PBE gives Ag2PbGeS4 (C2/m) a cell volume V (Z = 2) of 325.3 Å³. PET-MAD-S 1.6 (machine-learned potential) predicts that magnesium orthosilicate (Mg₂SiO₄) (#36) has a cell volume V (28 atoms) of 242.7 Å³. r²SCAN predicts that Au2HfO5 (Fdd2) has a cell volume V of 1718 Å³, a number of atoms in the cell of 128 and a volume per atom of 13.42 Å³. MACE-MPA-0 (machine-learned potential) predicts that NbVO₅ (niobium vanadium oxide) (#11) has a cell volume V (Z = 2) of 194.1 Å³. MACE-MPA-0 (machine-learned potential) gives Sr2ZrSnO6 (P4/mmm) a cell volume V (10 atoms) of 143.2 Å³. PBEsol predicts that BaYIn2 (P4/mmm) has a cell volume V of 121.7 Å³ and a number of formula units Z of 1. rigid-ion Morse (force field) predicts that TiSnO4 (I-4m2) has a cell volume V (12 atoms) of 147.8 Å³ and a volume per atom of 12.32 Å³. r²SCAN gives GdRu₄Si₄ (gadolinium ruthenium silicide) (#129) a cell volume V (Z = 2) of 265.0 Å³. r²SCAN gives PtAlGe (platinum aluminum germanide) (#216) a cell volume V (Z = 4) of 208.2 Å³. PBEsol+D3 predicts that CsNaAg₂Se₂ (cesium sodium silver selenide) (#164) has a cell volume V of 150.9 Å³ and a number of formula units Z of 1. r²SCAN gives intermetallic MgHfAu₂ (#225) a cell volume V (16 atoms) of 292.3 Å³. HSE12s predicts that CsRbV₂As₄ (cesium rubidium vanadium arsenide) (#216) has a cell volume V of 1130 Å³, a number of atoms in the cell of 32 and a volume per atom of 35.32 Å³. PBEsol gives PdPtGeSi (#6) a cell volume V of 123.2 Å³, a number of atoms in the cell of 8 and a volume per atom of 15.40 Å³. HISS predicts that Ag₂In₂SnSb (silver indium tin antimonide) (#115) has a cell volume V of 150.2 Å³, a number of formula units Z of 1 and a volume per atom of 25.03 Å³. r²SCAN gives intermetallic HfZr₃Ti₃Mg (#156) a cell volume V of 331.6 Å³ and a number of atoms in the cell of 16. PET-OMat-S+D3(BJ) (machine-learned potential) gives MgHg₄SeTe₄ (#160) a cell volume V (hexagonal axes, 30 atoms) of 1008 Å³.